First-principles data

When AlBiO₃ (Pcca) is calculated with r²SCAN, the unit cell volume (20 atoms) is 267.0 Å³.
When La₃SiBi₂ (C2/m) is calculated with r²SCAN, the unit cell volume is 830.9 Å³ and the number of atoms in the cell is 24.
We ran SCAN+rVV10 on Lu₂Sn₂O₇ (lutetium stannate) (C2/m) and found that its unit cell volume is 337.5 Å³ and its number of atoms in the cell is 22.
We ran MACE-MPA-0 (machine-learned potential) on InAuZr₄N₂ (P6̄m2) and found that its volume of the conventional unit cell (Z = 1) is 137.1 Å³.
When Na2NbNO6 (R32) is calculated with revPBE, the volume of the unit cell (hexagonal axes, Z = 3) is 513.6 Å³.
We ran PBE on ZnO (zinc oxide) (Cmc2₁) and found that its unit cell volume (Z = 4) is 98.81 Å³.
We ran r²SCAN on Au₄Ti (I4/m) and found that its cell volume V is 169.5 Å³, its number of formula units Z is 2 and its volume per atom is 16.95 Å³.
When GaPdO₂ (R3̄m) is calculated with PBEsol, the unit cell volume (hexagonal axes, 12 atoms) is 134.5 Å³ and the volume per atom is 11.21 Å³.
When anatase-type zirconia (I4₁/amd) is calculated with LDA, the unit cell volume is 167.7 Å³ and the number of atoms in the cell is 12.
When In₃AlAsSb₃ (Amm2) is calculated with PBEsol, the cell volume is 503.8 Å³ and the number of formula units Z is 2.
When CsCaI₃ (cesium calcium iodide) (Cmcm) is calculated with r2SCAN+rVV10, the volume of the conventional unit cell is 860.0 Å³, the number of formula units Z is 4 and the volume per atom is 43.00 Å³.
We ran r2SCAN+rVV10 on In₂SiF₆ (Fm3̄m) and found that its conventional cell volume is 579.6 Å³ and its number of formula units Z is 4.
When Ge₂Ta₂O₁₂S (Cc) is calculated with r²SCAN, the unit cell volume is 1056 Å³ and the number of atoms in the cell is 68.
We ran GFN1-xTB (tight binding) on Ga₂Al₃PAs₄ (R3m) and found that its volume of the unit cell (hexagonal axes) is 672.3 Å³, its number of atoms in the cell is 30 and its volume per atom is 22.41 Å³.
When In₅Au₃Ag₃Pd (P3m1) is calculated with HSE06, the volume of the conventional unit cell is 262.9 Å³ and the number of atoms in the cell is 12.
When Sn₂TiMoSe₈ (C2/m) is calculated with PBEsol, the volume of the conventional unit cell (24 atoms) is 585.4 Å³ and the volume per atom is 24.39 Å³.
When ZnICl (Cmc2₁) is calculated with r²SCAN, the unit-cell volume (12 atoms) is 396.6 Å³.
We ran r²SCAN on CaBi3O7 (Pnma) and found that its unit-cell volume (44 atoms) is 680.7 Å³.
We ran GFN1-xTB (tight binding) on AlGa₄As₅ (I4̄m2) and found that its volume of the unit cell is 471.0 Å³ and its number of formula units Z is 2.
We ran rev-vdW-DF2 on TaGe (R3̄m) and found that its cell volume (hexagonal axes, Z = 6) is 233.8 Å³.
We ran r2SCAN-L on B₂PSb (R3m) and found that its volume of the unit cell (hexagonal axes) is 178.3 Å³ and its number of formula units Z is 3.
We ran BEEF-vdW on Sn₄Se₃S (Cm) and found that its unit cell volume is 576.5 Å³ and its number of formula units Z is 2.
We ran r2SCAN+D4 on MoBS₃ (P3̄m1) and found that its unit cell volume is 168.2 Å³ and its number of atoms in the cell is 10.
When K₂SBr₆ (Fm3̄m) is calculated with HSE06, the conventional cell volume (36 atoms) is 1135 Å³.